Simulation summary

AlScYN₃ in P3m1 by GW (G₀W₀@PBE) -> calculated minimum direct band gap 2.309 eV
ScGeTaO₆ in P4₂nm by r2SCAN shifted to the HSE06 gap -> static refractive index n(0) 2.06, optical dielectric constant 4.24, index of refraction at 589 nm 2.10, long-wavelength Δn 0.100, birefringence value (Δn) at λ = 589 nm 0.104, reciprocal dispersive power 35